VB$_{3}$ (vanadium boride) (space group No. 166) / vdW-DF3-opt2 / heat of formation: -0.40 eV/atom
Co3Ni (space group Pm-3m) / r²SCAN + spin-orbit coupling / cobalt orbital moment m$_{orb}$ for S ∥ a: 0.070 μB / nickel orbital moment m$_{orb}$ for S ∥ a: 0.034 μB
Ba8RhAu2Sn (space group P2/m) / r2SCAN / volume per atom: 49.2 Å³ per atom
Sr$_{2}$Ca$_{2}$Sb$_{2}$O (space group No. 139), 300 K / r²SCAN+rVV10 / frequency below which phonons contribute 50% of κ$_{L}$ in 100 nm grains: 79 cm^-1 / frequency below which phonons contribute 90% of κ$_{L}$ in 100 nm grains: 211 cm^-1
LaNiGe (lanthanum nickel germanide) (space group No. 129) / r2SCAN / ρ: 7.14 g/cm^3 / formation energy with respect to competing phases: 51 meV/atom / cohesive energy of the solid: 4.87 eV/atom / density of states at the Fermi level: 0.76 per eV per atom
LiHgI$_{3}$ (lithium mercury iodide) (space group No. 36) / r2SCAN / clamped-ion dielectric permittivity ε(∞): 4.73
Cs$_{3}$LaCe$_{2}$Te$_{6}$ (cesium lanthanum cerium telluride) (space group No. 12) / r²SCAN+rVV10 / density-of-states mass of conduction electrons: 23 m_e / effective conduction band density of states (300 K): 2.7e+21 cm⁻³ / energy offset of the next same-spin conduction band: 0.00 eV / density of states effective mass of holes: 28 m_e / N$_{v}$ at 300 K: 3.7e+21 cm⁻³ / splitting between the top valence band and the next same-spin band: 0.82 eV
tetragonal SrCuO$_{2}$(001), outermost layer a half-occupied layer of Sr, subsurface CuO$_{2}$ / r2SCAN / Cu magnetic moment (topmost sites, within atomic spheres): 0.44 μB